Q: What does DFT (r2SCAN) give for K2TcBr2F4 [C2/m]?
A: The ⟨q_Bader⟩(K) is 0.89 e, the ⟨q_Bader⟩(Tc) is 2.12 e, the ⟨q_Bader⟩(Br) is -0.55 e and the ⟨q_Bader⟩(F) is -0.70 e.

Task: estimate the hybrid DFT (HSE06) result for magnesium cadmium uranium oxide (MgCd2UO6) [P2_1/c].
Answer: calculated energy gap 3.5 eV

Q: What does DFT (r2SCAN) give for ScHfRhZn [P4mm]?
A: The free-carrier plasma energy without interband screening is 4.33 eV, the minimum Drude plasma frequency over polarization directions is 3.74 eV, the lowest plasmon frequency is 13.25 eV, the localized surface plasmon resonance quality factor −ε1/ε2 at 633 nm is 0.01, the solar absorptivity of the opaque material is 46 % and the visible light transmission (VLT) through a 10 nm film is 27 %.

Task: estimate the hybrid DFT (HSE06) result for CdZnTeSe [P3m1].
Answer: calculated energy gap 0.8 eV

Q: What does r2SCAN+U give for AcCr(PO4)2 [P-3]?
A: The NV (300 K) is 5e+20 cm^-3, the separation of the two highest valence bands in the VBM spin channel is 0.02 eV and the energy separation between the spin-up and spin-down valence-band maxima is 0.92 eV.

Task: estimate the PET-OMat-S (machine-learned potential) result for sodium scandium indium chloride (Na2ScInCl6) [R3].
Answer: lowest ω_opt(Γ) (< 0 if imaginary) 43.77 cm^-1

Q: What does DFT-PBEsol give for yttrium nickel arsenide (YNiAs) [P6_3/mmc]?
A: The lowest ω_opt(Γ) (< 0 if imaginary) is 66.96 cm^-1.

Task: estimate the hybrid DFT (HSE06) result for BaSr8CaSi4Se8 [Pmn21].
Answer: calculated smallest direct band-gap energy Eg,dir 1.67 eV and calculated band gap in the presence of spin-orbit coupling 1.62 eV